Computed values

[r2SCAN+rVV10] cubic CdS(100) on a CdSnP2(100) substrate, fit 2 (remark: not checked against measurements): valence offset (film less substrate) = -0.57 eV, conduction offset (film less substrate) = 0.12 eV
[r2SCAN] BaAu8Bi3 (P3m1): electrons per atom (filled shells, Ba 5p) = 6.0, band centre from the Fermi level (filled shells, Ba 5p) = -13.65 eV, electrons per atom (filled shells, Au 5d) = 9.7, band centre from the Fermi level (filled shells, Au 5d) = -4.42 eV, electrons per atom (filled shells, Bi 6s) = 2.0, band centre from the Fermi level (filled shells, Bi 6s) = -10.99 eV